With the bands' velocities (r²SCAN, with PBEsol's spin-orbit correction), we obtain for La2InTe (Cmcm) a plasma frequency ωp (r²SCAN, with any spin-orbit correction) of 2.35 eV.